DFT results

According to HSE06 with spin–orbit coupling, holes in TeO2 [C2/c] has a maximum power factor divided by relaxation time at 300 K of 5.6 ×10¹⁰ W/(m K² s), a maximum power factor divided by relaxation time at 600 K of 16 ×10¹⁰ W/(m K² s) and a maximum power factor divided by relaxation time at 900 K of 29 ×10¹⁰ W/(m K² s).
At the r2SCAN with spin–orbit coupling level, holes in Ca2(C2O4)Cl2·2H2O [C2/m] (remark: The holes are so heavy that they may hop rather than move in bands, which the calculation assumes) shows a maximum power factor divided by relaxation time at 300 K of 16 ×10¹⁰ W/(m K² s), a maximum power factor divided by relaxation time at 600 K of 16 ×10¹⁰ W/(m K² s) and a maximum power factor divided by relaxation time at 900 K of 15 ×10¹⁰ W/(m K² s).
At the r2SCAN with spin–orbit coupling level, electron transport in Rb₇Au₅O₂ [Immm, no. 71] (remark: The undoped crystal's own electrons and holes change the coefficient by 10 μV/K or more up to 10¹⁸ per cm³ at 900 K, and the second set's often at heavier doping and lower temperature too. Those values hang on the gap, and on giving electrons and holes the same relaxation time. r2SCAN usually makes a gap too narrow) shows a maximum power factor divided by relaxation time at 300 K of 5.3 ×10¹⁰ W/(m K² s), a maximum power factor divided by relaxation time at 600 K of 15 ×10¹⁰ W/(m K² s) and a maximum power factor divided by relaxation time at 900 K of 25 ×10¹⁰ W/(m K² s).
At the r2SCAN with spin–orbit coupling level, electron transport in ZrP₂O₇ (zirconium pyrophosphate) [Pnnm, no. 58] shows a maximum power factor divided by relaxation time at 300 K of 6.6 ×10¹⁰ W/(m K² s), a maximum power factor divided by relaxation time at 600 K of 19 ×10¹⁰ W/(m K² s) and a maximum power factor divided by relaxation time at 900 K of 28 ×10¹⁰ W/(m K² s).
At the HSE06 with spin–orbit coupling level, electron transport in Sc₂Te₃ (scandium(III) telluride) [C2/m, no. 12] shows a maximum power factor divided by relaxation time at 300 K of 11 ×10¹⁰ W/(m K² s), a maximum power factor divided by relaxation time at 600 K of 29 ×10¹⁰ W/(m K² s) and a maximum power factor divided by relaxation time at 900 K of 45 ×10¹⁰ W/(m K² s).
At the HSE06 with spin–orbit coupling level, holes in La2MgTiO6 [P21/c] shows a maximum power factor divided by relaxation time at 300 K of 12 ×10¹⁰ W/(m K² s), a maximum power factor divided by relaxation time at 600 K of 22 ×10¹⁰ W/(m K² s) and a maximum power factor divided by relaxation time at 900 K of 25 ×10¹⁰ W/(m K² s).
According to HSE06 with spin–orbit coupling, electrons in Mg2B24C [P-4n2] has a maximum power factor divided by relaxation time at 300 K of 6.3 ×10¹⁰ W/(m K² s), a maximum power factor divided by relaxation time at 600 K of 21 ×10¹⁰ W/(m K² s) and a maximum power factor divided by relaxation time at 900 K of 41 ×10¹⁰ W/(m K² s).
According to HSE06 with spin–orbit coupling, electrons in Ba2MgB6O12 [R-3] has a maximum power factor divided by relaxation time at 300 K of 5.2 ×10¹⁰ W/(m K² s), a maximum power factor divided by relaxation time at 600 K of 12 ×10¹⁰ W/(m K² s) and a maximum power factor divided by relaxation time at 900 K of 19 ×10¹⁰ W/(m K² s).